Computed values

OBr2 in #141 | r2SCAN+D3(BJ) | lowest zone-center optical phonon frequency (negative if imaginary) 38.83 1/cm
beta-TlB3O5 | r2SCAN | average Bader charge of Tl 0.83 e | average Bader charge of B 2.43 e | average Bader charge of O -1.63 e